formula, space group, system, theory, energy relative to the Fm-3m order [meV/atom]
magnesium tin fluoride MgSnF6, "P4/mmm, No. 123", "P4/mmm ordering, 67% unlike pairs", RPA@r2SCAN, 85.01